Calculated properties

MnFe2As (space group Fm-3m)
functional: DFT (r2SCAN)
unit cell volume: 187.0 Å³
number of atoms in the cell: 16
volume per atom: 11.69 Å³

Lu3RuAl5 (space group P-62m)
functional: DFT (r2SCAN)
unit cell volume: 174.1 Å³
number of formula units Z: 1

HfTiSe2Te2 (space group P3m1)
functional: r²SCAN+D3(BJ)
unit cell volume: 157.4 Å³
number of formula units Z: 1

Ta2Re4W (space group C2/m)
functional: vdW-DF2
unit cell volume (Z = 2): 235.9 Å³

LiScN2F2 (space group P2_1/c)
functional: PET-MAD-S 1.6 (machine-learned potential)
unit cell volume: 139.4 Å³
number of atoms in the cell: 12

CuGe4 (space group P3_121)
functional: r²SCAN+rVV10
unit cell volume (Z = 3): 265.8 Å³

Mg6NPSb2 (space group Fm-3m)
functional: GAM
unit cell volume (Z = 4): 790.5 Å³

α-Zr2N2S
functional: DFT (r2SCAN)
unit cell volume: 73.03 Å³
number of atoms in the cell: 5
volume per atom: 14.61 Å³

Zr3NiN (space group Cmcm)
functional: DFT-PBEsol
unit cell volume (Z = 4): 314.2 Å³

zincblende aluminum phosphide
functional: DFT (LDA)
unit cell volume (Z = 4): 160.3 Å³

lanthanum niobate (space group P2_1/c)
functional: SevenNet-0 (machine-learned potential)
unit cell volume (12 atoms): 175.3 Å³
volume per atom: 14.61 Å³

Zn2Sn2AsP3 (space group C2)
functional: DFT (r2SCAN)
unit cell volume: 371.7 Å³
number of formula units Z: 2

ZrVSe4 (space group C2/m)
functional: rVV10
unit cell volume (Z = 2): 282.3 Å³
volume per atom: 23.53 Å³

NaCl-type cesium fluoride
functional: PBE+D3
unit cell volume (8 atoms): 228.9 Å³

Sr2TiTaO6 (space group P4/mmm)
functional: PBE+U
unit cell volume: 129.3 Å³
number of atoms in the cell: 10

KNaLi2Be4P4 (space group C2/m)
functional: hybrid DFT (HSE06)
unit cell volume: 392.4 Å³
number of formula units Z: 2
volume per atom: 16.35 Å³

YVZr2 (space group P3m1)
functional: MACE-MPA-0 (machine-learned potential)
unit cell volume: 272.3 Å³
number of atoms in the cell: 12
volume per atom: 22.69 Å³

Sr4Ca2Cd3 (space group I4/mcm)
functional: DFT (r2SCAN)
unit cell volume (36 atoms): 1402 Å³

La2Y3ScSe9 (space group P3m1)
functional: SevenNet-0+D3(BJ) (machine-learned potential)
unit cell volume (15 atoms): 391.9 Å³
volume per atom: 26.12 Å³

Na5NpO6 (space group C2/m)
functional: PBEsol+D3(BJ)+SOC
unit cell volume (Z = 2): 293.7 Å³

GaSiTe3 (space group P-31m)
functional: r²SCAN+rVV10
unit cell volume (10 atoms): 292.0 Å³
volume per atom: 29.20 Å³

Hf2ZrMoN4 (space group Pmmm)
functional: hybrid DFT (HSE06)
unit cell volume: 90.10 Å³
number of atoms in the cell: 8
volume per atom: 11.26 Å³

Hf4ZnO2S (space group P-6m2)
functional: DFT (r2SCAN)
unit cell volume: 118.3 Å³
number of formula units Z: 1

Zr3TaPt2Ge4 (space group Cm)
functional: hybrid DFT (HSE06)
unit cell volume: 349.4 Å³
number of formula units Z: 2

ScGaAlN3 (space group Imm2)
functional: DFT-PBEsol
unit cell volume: 116.7 Å³
number of atoms in the cell: 12

IrGe (space group P6_3mc)
functional: DFT (r2SCAN)
unit cell volume (Z = 2): 82.74 Å³
volume per atom: 20.69 Å³

Rb3OsS4 (space group I4/mmm)
functional: DFT-PBEsol
unit cell volume: 451.0 Å³
number of formula units Z: 2

InGa3Sb4 (space group P-43m)
functional: DFT (r2SCAN)
unit cell volume (8 atoms): 243.1 Å³

BaMgO2 (space group P3_121)
functional: PBE0
unit cell volume (12 atoms): 202.8 Å³

SrMnBi2 (space group I4/mmm)
functional: DFT-PBE
unit cell volume: 484.5 Å³
number of formula units Z: 4
volume per atom: 30.28 Å³

RbCuMgS2 (space group Cmme)
functional: hybrid DFT (HSE06)
unit cell volume: 496.0 Å³
number of formula units Z: 4

zinc selenate (space group P2/c)
functional: DFT-PBE
unit cell volume (12 atoms): 127.1 Å³
volume per atom: 10.59 Å³